First-principles data

| Formula | Space group | Theory | Result |
|---|---|---|---|
| Sc₂CrGaC | P4/mmm | r2SCAN | imaginary part of the interband dielectric function at 3 eV 16; imaginary part of the interband dielectric function at 5 eV 8.2 |
| Fe₂ZrAl | Pmma | r2SCAN | electric field gradient Vzz at Zr 6.22 ×10²¹ V/m²; EFG asymmetry (Zr) 0.53; modulus of the zirconium nuclear quadrupole coupling e²Qq/h 26.5 MHz; highest nuclear quadrupole resonance frequency of zirconium 7.57 MHz; electric field gradient Vzz at Al 1.81 ×10²¹ V/m²; EFG asymmetry (Al) 0.30 |